First-principles data

At the DFT-r2SCAN level, Ni8ZnSi2 (Immm) shows a g(E_F) of 0.55 per eV per atom.

At the DFT-r2SCAN level, PdCuGa4 (No. 140) shows a g(E_F) of 0.36 per eV per atom.

At the DFT-r2SCAN level, Mg5RhAu4 (No. 123) shows a g(E_F) of 0.28 per eV per atom.

According to DFT-r2SCAN, Y6ZnSn2 (No. 189) has a g(E_F) of 0.52 per eV per atom.

At the DFT-r2SCAN level, LaNi3GaB (No. 191) shows a g(E_F) of 0.62 per eV per atom.

At the DFT-r2SCAN level, Sr2Pt4Al3Si (No. 115) shows a g(E_F) of 0.46 per eV per atom.

According to DFT-r2SCAN, Nb6ZnIn (No. 65) has a g(E_F) of 0.64 per eV per atom.

According to DFT-r2SCAN, Y3MgNi14 (No. 160) has a g(E_F) of 0.79 per eV per atom.

According to DFT-r2SCAN, ordered BaIn0.5Ga0.5 (No. 123) has a g(E_F) of 0.067 per eV per atom.

According to DFT-r2SCAN, Ba2Rh4Ge5 (No. 63) has a g(E_F) of 0.23 per eV per atom.

According to DFT-r2SCAN, FeAl6Ge2 (No. 189) has a g(E_F) of 0.18 per eV per atom.

At the DFT-r2SCAN level, SrPtIn4 (No. 63) shows a g(E_F) of 0.32 per eV per atom.